Simulation summary

PET-OMat-S (machine-learned potential) run on Co8Al3C in #89, on the lattice of W8Al3C finished: softest optical mode frequency at q = 0 (negative if unstable) = -241.7 cm⁻¹
r²SCAN shifted to the HSE06 gap run on 9R perovskite barium metasilicate finished: ordinary refractive index at 589 nm = 1.90, refractive index along the c axis at 589 nm = 1.88; vs lab value: BaSiO3 (P212121): refractive index 1.67
DFT (r2SCAN) run on Hf3Zr3AlSb2 in P-62m, 121Sb Mössbauer spectrum finished: Sb Mössbauer isomer shift with respect to InSb = 2.36 mm/s, electric quadrupole interaction parameter eQV_zz for antimony = -0.81 mm/s, principal component of the electric field gradient at the antimony site = 1.85 ×10²¹ V/m², Sb-site field-gradient asymmetry parameter = 0.00
r²SCAN+U run on Fr2NpO4 in #139 finished: size of the spin moment per neptunium atom with spin-orbit interaction included = 0.90 μ_B
DFT (r2SCAN) run on Ba3ZrRuO7 in I4mm finished: bulk modulus B = 125 GPa
r²SCAN+U run on RbCuCrF6 in #5 finished: n-type DOS effective mass = 15 m0, effective density of states in the conduction band at 300 K = 1.5e+21 cm^-3, energy distance to the next-lowest conduction band with the same spin orientation = 0.31 eV, DOS effective mass m*_DOS (holes) = 19 m0, valence-band effective DOS at 300 K = 2.2e+21 cm^-3, splitting between the top valence band and the next same-spin band = 0.05 eV
DFT (r2SCAN) run on CaAu2Ga6 in #123 finished: ħω_p = 7.35 eV, v_F,rms = 9.68 ×10⁵ m/s, resistivity–mean free path product (ρλ) = 9.81 ×10⁻¹⁶ Ω m², smallest intraband plasma frequency = 4.57 eV, maximum Drude plasma frequency = 8.40 eV, ρ × λ (best axis) = 7.73 ×10⁻¹⁶ Ω m²
DFT (r2SCAN) run on Rb3(CO3)F in #167 finished: energy above hull (E_hull) = 6 meV atom⁻¹, E_coh = 4.53 eV/atom, density ρ = 3.72 g/cm³
LDA (VWN) run on CrAu2 in #139, +1.2% uniaxial strain along [001] finished: calculated energy gap = 0.00 eV
r²SCAN shifted to the HSE06 gap run on AgZnF3 in #63 finished: E_onset (direct absorption, α = 1/μm) = 4.28 eV, calculated absorption onset energy minus bandgap = 0.75 eV, E_onset (direct absorption, α = 10/μm) = 6.22 eV, absorption coefficient at 589 nm from direct transitions = 0.00 per μm, maximum theoretical PV efficiency for a 0.5-micrometer-thick absorber (direct absorption only) = 0.0 %
HSE06+SOC run on Ba3Al2P4 in #15 finished: Seebeck coefficient S (undoped, DOS scattering, 900 K) = 258 μV K⁻¹
r²SCAN+rVV10 run on TlCuMnTe2Se in #11 finished: Se 4p partial density of states at the Fermi level per eV per Se atom = 0.43
DFT (r2SCAN) run on Ti3TaFe2NiIrAs4 in #25 finished: static k value = 30.9
DFT (r2SCAN) run on LaFe2Al5 in Immm finished: D(E_F) = 0.42 per eV per atom
PET-MAD-S 1.6 (machine-learned potential) run on Ti4Mg3 in P6/mmm, on the lattice of Ti4Al3 finished: softest optical mode frequency at q = 0 (negative if unstable) = 122.8 cm⁻¹
hybrid DFT (HSE06) run on CsFePO4·6H2O in #44 finished: calculated energy gap = 3.72 eV
DFT (r2SCAN) run on Ta2CoSi2 in #12 finished: per-atom electron population of the occupied Ta(5d) states = 4.2, Ta 5d-band center vs. E_F (occupied states) = -2.96 eV, per-atom electron population of the occupied Co(3d) states = 8.0, Co 3d-band center vs. E_F (occupied states) = -2.40 eV, per-atom electron population of the occupied Si(3p) states = 2.9, Si 3p-band center vs. E_F (occupied states) = -4.58 eV
hybrid DFT (HSE06) run on C2H5N3OS in #14 finished: calculated lowest direct bandgap = 4.91 eV, calculated E_g (with SOC) = 4.86 eV
r²SCAN+rVV10 run on Rb2Se3 in #36 finished: maximum phonon frequency = 252 cm⁻¹, highest LO phonon frequency at Γ = 252 cm⁻¹, centroid of the phonon DOS = 101 cm⁻¹, Debye temperature from the mean phonon frequency = 193 K, largest frequency gap in the phonon band structure = 94 cm⁻¹, zero-point vibrational energy (ZPVE) = 18.7 meV atom⁻¹
DFT (PBEsol) run on Ti2WAl3 in #164 finished: basal-plane resistivity scaling figure of merit (ρ_0λ) = 36.87 10⁻¹⁶ Ω m², out-of-plane (c-axis) ρλ product = 12.05 10⁻¹⁶ Ω m², Poisson's ratio (Voigt–Reuss–Hill average) = 0.307, longitudinal wave velocity of the polycrystalline aggregate = 5.931 km/s, polycrystalline transverse sound velocity = 3.129 km/s, θ_D from elastic constants = 418.7 K
r²SCAN with HSE06 band edges run on LaInS3 in #62, S-site vacancy, site 4c at 0.35 0.25 0.51 (remark: further charges may be stable) finished: (2+/0) defect level above the top of the valence band = 1.44 eV, (2+/0) defect level below the bottom of the conduction band = 0.35 eV
r²SCAN+U run on ZnVO(SeO3)2 in P21/c finished: first-neighbor distance r(V–O) = 1.62 Å, first-neighbor distance r(Se–O) = 1.67 Å, first-neighbor distance r(Zn–O) = 1.95 Å
DFT (PBEsol) run on C54 TiGe2 in Fddd finished: formation enthalpy = -0.52 eV/atom
DFT (r2SCAN) run on Ti6NiRh in #139 finished: D(E_F) = 1.11 per eV per atom